Computed values

ZrNbIr10 in C2/m
functional: r²SCAN+rVV10
unit cell volume: 354.0 Å³
number of formula units Z: 2

MoReTe4 in P-6m2
functional: rVV10
cell volume V: 161.0 Å³
number of atoms in the cell: 6

InAlPBi in P3m1
functional: PBE+D3
cell volume (Z = 1): 115.3 Å³

VHfTaO6 in P4_2nm
functional: r²SCAN
unit cell volume (Z = 2): 207.9 Å³
volume per atom: 11.55 Å³

YAgO in P4/nmm
functional: SevenNet-l3i5 (machine-learned potential)
unit cell volume: 115.7 Å³
number of atoms in the cell: 6

Ag2ZnI4 (silver zinc iodide) in I-4
functional: r²SCAN
unit cell volume: 502.7 Å³
number of atoms in the cell: 14

RbCoF3 in P4/mmm
functional: SevenNet-0 (machine-learned potential)
cell volume (Z = 1): 72.36 Å³

SrTi2Bi2O in P4/mmm
functional: r²SCAN+rVV10
unit cell volume (Z = 1): 137.0 Å³
volume per atom: 22.84 Å³

CuMnF4 in P2/c
functional: r²SCAN+U
conventional cell volume: 144.2 Å³
number of atoms in the cell: 12

Pb2SiO4 (dilead silicate) in I4/mmm
functional: GGA-PBE
unit-cell volume (14 atoms): 187.9 Å³

SrMoO3 (strontium molybdenum trioxide) in C2/m
functional: r²SCAN
unit-cell volume: 250.4 Å³
number of formula units Z: 4
volume per atom: 12.52 Å³

HfZrTiSe6 in Cm
functional: HSE06+D3(BJ)
unit-cell volume: 409.7 Å³
number of atoms in the cell: 18

orthorhombic platinum monosilicide
functional: MACE-MPA-0 (machine-learned potential)
conventional cell volume (Z = 4): 121.4 Å³

Sr4V2O9 in P6_3/m
functional: PBE+U
cell volume (Z = 2): 449.1 Å³

Ge (germanium)
functional: GGA-PBE
unit-cell volume: 192.1 Å³
number of atoms in the cell: 8

MoAl12 in Im-3
functional: GGA-PBEsol
volume of the conventional unit cell (Z = 2): 428.9 Å³

K3F2Br in Immm
functional: r²SCAN+D3(BJ)
unit cell volume: 295.7 Å³
number of atoms in the cell: 12

Sc4Au3In in Im-3m
functional: r²SCAN
volume of the unit cell: 321.8 Å³
number of atoms in the cell: 16

InB2As3 in P6_3mc
functional: PET-OMat-S (machine-learned potential)
unit cell volume: 224.7 Å³
number of formula units Z: 2

HfW2CN2 in P3m1
functional: PET-OMat-S (machine-learned potential)
conventional cell volume: 65.52 Å³
number of formula units Z: 1
volume per atom: 10.92 Å³

AgCo3Ru4O12 in Im-3
functional: r²SCAN
unit cell volume (Z = 2): 406.0 Å³
volume per atom: 10.15 Å³

LaBC in P212121
functional: r²SCAN
unit-cell volume: 940.8 Å³
number of formula units Z: 20
volume per atom: 15.68 Å³

B2NAs in R3m
functional: HSE
unit-cell volume (hexagonal axes): 231.0 Å³
number of atoms in the cell: 24

Sn3Ge in Fm-3m
functional: LDA
unit-cell volume: 375.6 Å³
number of atoms in the cell: 16

Br in I-43m
functional: HSE06+D3
unit cell volume (16 atoms): 1051 Å³

Hg3MgSeTe3 in Pmm2
functional: GGA-PBEsol
volume of the unit cell: 262.0 Å³
number of formula units Z: 1

Ca4As7P in Cm
functional: MACE-MPA-0 (machine-learned potential)
unit cell volume (24 atoms): 543.7 Å³
volume per atom: 22.65 Å³

ScHf3N4 in Pm-3m
functional: GGA-PBEsol
conventional cell volume (8 atoms): 90.21 Å³

Y6ZrO12 in R-3
functional: r²SCAN+rVV10
unit cell volume (hexagonal axes): 780.3 Å³
number of atoms in the cell: 57
volume per atom: 13.69 Å³

In in I4/mmm
functional: GGA-PBEsol
unit cell volume (2 atoms): 51.13 Å³
volume per atom: 25.57 Å³

CoPtNiCuAl4 in I4mm
functional: GGA-PBEsol
unit cell volume: 402.2 Å³
number of formula units Z: 4
volume per atom: 12.57 Å³

Sr2SCl2 in P-3m1
functional: r²SCAN+rVV10
conventional cell volume: 140.8 Å³
number of formula units Z: 1